compound  space group  functional  remark  result
FeNiP  I-4m2  r2SCAN  -  volume of the conventional unit cell (6 atoms) 72.54 Å³
PbTe₃  P4/mmm, tetragonal  PET-MAD-S 1.6 (machine-learned potential)  -  unit cell volume (Z = 1) 135.4 Å³
Mo₂O₂IBr₃  P1, triclinic  rVV10  doubtful: it relaxed to a cell whose proportions differ from the given one's by over 8%  unit-cell volume 189.0 Å³; number of formula units Z 1
SnHg₂Se₄  I4̄, tetragonal  r2SCAN+rVV10  -  volume of the conventional unit cell (14 atoms) 393.7 Å³
GaCoMnTi  Pmmm, orthorhombic  r2SCAN  -  unit-cell volume 52.48 Å³; number of formula units Z 1
Sn₄Rh₄CaSr₃  I4mm, tetragonal  HISS  -  cell volume (24 atoms) 601.4 Å³; volume per atom 25.06 Å³
CdPb₂O₂I₂  C2/m, monoclinic  r2SCAN+rVV10  -  volume of the unit cell 355.6 Å³; number of formula units Z 2
BAlAsBi  R3m, rhombohedral  LDA  -  cell volume (hexagonal axes, 12 atoms) 254.1 Å³
In4Ga2P3As3  Cm  PBEsol  -  volume of the conventional unit cell (Z = 2) 596.3 Å³; volume per atom 24.85 Å³
Zn₂BeSSe₂  P3m1, trigonal  r2SCAN  -  volume of the unit cell (Z = 1) 119.6 Å³; volume per atom 19.94 Å³
GaIr₃Ni₃Fe₅  C2, monoclinic  PBEsol  -  unit cell volume (24 atoms) 285.4 Å³; volume per atom 11.89 Å³
Ru4Si3Ge  R3  PBEsol  -  unit cell volume (hexagonal axes) 316.8 Å³; number of formula units Z 3
Ni₆GeSb  P6̄m2, hexagonal  r2SCAN  -  volume of the conventional unit cell 94.56 Å³; number of atoms in the cell 8
AgAuNi₂  Fm3̄m, cubic  PBEsol  -  unit-cell volume 216.5 Å³; number of formula units Z 4; volume per atom 13.53 Å³
rhombohedral Bi2Se3  R-3m  GFN1-xTB (tight binding)  -  unit-cell volume (hexagonal axes, 15 atoms) 385.0 Å³
Sn₂InCsS₆  C2/m, monoclinic  PBE  -  unit-cell volume 640.2 Å³; number of formula units Z 2